{"compound": "NaS", "space_group": "I4/mmm", "method": "DFT (PBEsol)", "cell volume V [Å³]": 227.4, "number of atoms in the cell": 8}
{"compound": "Ba3 Lu2 Se6", "space_group": "I4/mmm", "method": "r2SCAN meta-GGA", "volume of the unit cell [Å³]": 727.7, "number of formula units Z": 2}
{"compound": "Br1 Gd1 Si1", "space_group": "P-3m1", "method": "r²SCAN+rVV10", "cell volume [Å³]": 149.5, "number of atoms in the cell": 6, "volume per atom [Å³]": 24.91}
{"compound": "F6 Lu1 Rh1", "space_group": "R-3", "method": "r²SCAN-L", "cell volume V (hexagonal axes, Z = 3) [Å³]": 336.3}
{"compound": "Ag1 Co2 Na1 O4", "space_group": "P-1", "method": "PET-OMAD-S (machine-learned potential)", "unit cell volume [Å³]": 78.89, "number of atoms in the cell": 8}
{"compound": "Se1 Te1 Zn2", "space_group": "R3m", "method": "SevenNet-l3i5 (machine-learned potential)", "cell volume V (hexagonal axes) [Å³]": 319.6, "number of formula units Z": 3}
{"compound": "ordered CdSe0.5S0.5", "space_group": "P3m1", "method": "HSE06+D3", "conventional cell volume (4 atoms) [Å³]": 104.4, "volume per atom [Å³]": 26.09}
{"compound": "Ba1 Ir4 Sr3", "space_group": "Pm", "method": "DFT (PBEsol)", "conventional cell volume [Å³]": 221.5, "number of formula units Z": 1}
{"compound": "H6 In1 Mn1 V1", "space_group": "P312", "method": "r2SCAN meta-GGA", "remark": "doubtful: the cell isn't fully relaxed", "unit cell volume (9 atoms) [Å³]": 98.82, "volume per atom [Å³]": 10.98}
{"compound": "Be8SeO7", "space_group": "P3m1", "method": "DFT (PBEsol)", "unit-cell volume (Z = 1) [Å³]": 127.8}
{"compound": "Ni3 Pd1", "space_group": "C2/m", "method": "MEAM (force field)", "unit cell volume [Å³]": 192.9, "number of formula units Z": 4}
{"compound": "Zr4NbGa3", "space_group": "I4/mcm", "method": "HSE06 hybrid DFT", "unit cell volume (32 atoms) [Å³]": 614.8}
{"compound": "CsLiWS4", "space_group": "I-4", "method": "HSE06+D3", "unit-cell volume (14 atoms) [Å³]": 373.9}
{"compound": "tetragonal perovskite sodium tantalum oxide", "method": "r²SCAN+rVV10", "unit cell volume (10 atoms) [Å³]": 117.5, "volume per atom [Å³]": 11.75}
{"compound": "Ga1 Hf1 Nb1 Ti1", "space_group": "P4mm", "method": "r2SCAN meta-GGA", "cell volume (Z = 1) [Å³]": 71.49, "volume per atom [Å³]": 17.87}
{"compound": "Cs3 F6 Ti1", "space_group": "I4/mmm", "method": "DFT (PBEsol)", "conventional cell volume (20 atoms) [Å³]": 432.4}
{"compound": "K1 Li1 Pt1", "space_group": "P63/mmc", "method": "r2SCAN meta-GGA", "unit-cell volume (Z = 2) [Å³]": 148.1}
{"compound": "Pd1 Pt3 Si4", "space_group": "P21/m", "method": "DFT (PBE)", "unit cell volume (Z = 2) [Å³]": 245.0}
{"compound": "ErCoSn", "space_group": "Pnma", "method": "r2SCAN meta-GGA", "cell volume (Z = 4) [Å³]": 244.8}
{"compound": "Cu1 Hf1 Pd1", "space_group": "I4mm", "method": "r²SCAN+D3(BJ)-ATM", "unit cell volume (Z = 2) [Å³]": 94.63}
{"compound": "HfTi4N5", "space_group": "P63/mmc", "method": "r2SCAN meta-GGA", "unit cell volume [Å³]": 198.0, "number of atoms in the cell": 20, "volume per atom [Å³]": 9.900}
{"compound": "Ta3MoSi2C2", "space_group": "P3m1", "method": "HSE06 hybrid DFT", "unit-cell volume [Å³]": 106.8, "number of atoms in the cell": 8}
{"compound": "USi3", "space_group": "Pm-3m", "method": "r²SCAN+rVV10", "volume of the conventional unit cell (Z = 1) [Å³]": 63.85, "volume per atom [Å³]": 15.96}
{"compound": "ThSb (thorium monoantimonide)", "space_group": "Fm-3m", "method": "r²SCAN+rVV10", "unit cell volume (8 atoms) [Å³]": 256.1}